Compound & Space group & Theory & Hole mass mh along the layers [m_e] & Hole density-of-states effective mass [m_e] & Effective valence band density of states (300 K) [per cm³] & Valence-band separation Ev1 − Ev2 within the VBM spin channel [eV] & Energy spacing ΔE between the α- and β-spin valence-band tops [eV] \\
\hline
C10H12CuN2O8S2 & P21/c & r2SCAN+rVV10 & 6.6 & 6.5 & 4.2e+20 & 0.00 & 0.07 \\
CrSbSe3 & P21/m & r2SCAN+rVV10 & 0.55 & 0.41 & 6.5e+18 & 0.89 & 0.10 \\